Calculated properties

crystal  symmetry  case  method  remark  result
ordered Cs<sub>0.5</sub>Rb<sub>0.5</sub>GaH<sub>4</sub>  R-3m, rhombohedral  -  HSE06  -  theoretical bandgap energy 5.68 eV
GdNpRu2  P4/mmm, No. 123  -  r2SCAN  -  magnetic polarization J 1.45 T; electron spin polarisation at ε<sub>F</sub> 48 %
ordered W<sub>0.5</sub>Mo<sub>0.5</sub>  Cm, monoclinic  -  r2SCAN  -  real relative permittivity (n² − k²) at 633 nm 3.8; imaginary part of the dielectric function at 633 nm 30
ordered Sc<sub>2</sub>Ga<sub>0.5</sub>Al<sub>0.5</sub>N  P-6m2, hexagonal  -  r2SCAN  -  atomic volume 15.9 Å³ per atom
TiFe2Si  Fm-3m  (110) surface, 6.0 Å film  PBEsol+DMFT  -  highest long-lived on-site d-electron moment in the paramagnetic (PM) phase 0.468 Bohr magnetons; instantaneous d-shell moment (maximum over sites) 1.788 Bohr magnetons; QP mass enhancement 1.490
CeThCN  R3m  -  r2SCAN  the magnetic order is undecided  net magnetic moment μ 0.00 Bohr magnetons per atom
Cd4HgS4Te  Cm  -  SevenNet-0+D3(BJ) (machine-learned potential)  without LO-TO splitting  highest Γ-point phonon frequency 274 cm-1
CaGa  Cmcm  -  r2SCAN  -  elastic stiffness C44 42.5 GPa; elastic stiffness C55 44.1 GPa; elastic stiffness C66 24.8 GPa